Calculations on Cs2CeNp2Se6 (C2/m) with r2SCAN+rVV10 yield a theoretical least direct gap of 0.29 eV.
Calculations on Sr3AgBiO6 (R-3c) with hybrid DFT (HSE06) yield a theoretical least direct gap of 2.79 eV, a theoretical band gap with spin-orbit coupling of 2.57 eV and a theoretical least direct gap with spin-orbit coupling of 2.77 eV.
Calculations on Ca2Fe2O5 (Pnma) with PBE0 yield a theoretical least direct gap of 4.13 eV.
Calculations on Ca(OH)I (C2/m) with r2SCAN+rVV10 yield a theoretical least direct gap of 4.63 eV and a theoretical band gap with spin-orbit coupling of 4.40 eV.
Calculations on CaLaAlO4 (Cmcm) with hybrid DFT (HSE06) yield a theoretical least direct gap of 4.83 eV, a theoretical band gap with spin-orbit coupling of 4.83 eV, a density of 5.33 g/cm³ and an energy above competing phases of 30 meV/atom.
Calculations on C11H11F3O4 (C2) with hybrid DFT (HSE06) yield a theoretical least direct gap of 4.97 eV and a theoretical band gap with spin-orbit coupling of 4.97 eV.
Calculations on Ba2SrSi6O12N2 (P-3) with GW (G0W0 from r2SCAN) yield a theoretical least direct gap of 7.78 eV, a quasiparticle weight at valence top of 0.81, a quasiparticle weight at conduction bottom of 0.87, a theoretical band gap with spin-orbit coupling of 7.56 eV and a theoretical least direct gap with spin-orbit coupling of 7.78 eV.
Calculations on Na2PbUCl8 (P2/m) with hybrid DFT (HSE06) yield a theoretical least direct gap of 2.81 eV.
Calculations on CsBiUO6 (Imma) with hybrid DFT (HSE06) yield a theoretical least direct gap of 2.29 eV, a theoretical band gap with spin-orbit coupling of 2.15 eV and a theoretical least direct gap with spin-orbit coupling of 2.15 eV.
With B3LYP, we obtain for Sm2O3 (C2/m) (remark: 4f levels left out) a theoretical least direct gap of 5.74 eV. Experimentally, Sm2O3 (B-form, C2/m) has an optical gap of 5.04 eV (film, 298 K, UV absorption edge).
With HSE06+D3, we obtain for Li2Mg4Si2Te (P-3m1) a theoretical least direct gap of 1.96 eV, a density of 2.67 g/cm³ and an energy above competing phases of 39 meV/atom.
Calculations on FeMoTe2 (P3m1) with hybrid DFT (HSE06) yield a theoretical least direct gap of 0.68 eV.
With hybrid DFT (HSE06), we obtain for La3AlTiSe7 (P63) a theoretical least direct gap of 1.34 eV.
Calculations on Cs2NaPu3O12 (R-3m) with hybrid DFT (HSE06) yield a theoretical least direct gap of 2.54 eV.
Calculations on Bi12HfO20 (I23) with r2SCANh yield a theoretical least direct gap of 3.92 eV, a theoretical band gap with spin-orbit coupling of 3.18 eV, a density of 9.29 g/cm³ and an energy above competing phases of 28 meV/atom.
Calculations on Ca3Fe2Hf2SiO12 (I41/acd) with r2SCAN+U yield a theoretical least direct gap of 3.27 eV and a theoretical band gap with spin-orbit coupling of 3.27 eV.